L12 Pt$_3$In (Pm$\bar{3}$m) | PBEsol + SOC | v$_F$,rms 0.35 ×10⁶ m/s | logarithmic average phonon frequency ω$_{log}$ 11 meV | coupling-weighted RMS phonon energy 12 meV | Eliashberg function moment 2∫ω α²F(ω) dω 56 meV² | median phonon energy weighted by α²F(ω)/ω 11 meV | maximum phonon energy 24 meV
intermetallic YPt$_4$Au (F$\bar{4}$3m) | DFT (r2SCAN) | v$_F$,rms 0.66 ×10⁶ m/s | logarithmic average phonon frequency ω$_{log}$ 6.4 meV | coupling-weighted RMS phonon energy 9.3 meV | Eliashberg function moment 2∫ω α²F(ω) dω 49 meV² | median phonon energy weighted by α²F(ω)/ω 5.9 meV | maximum phonon energy 31 meV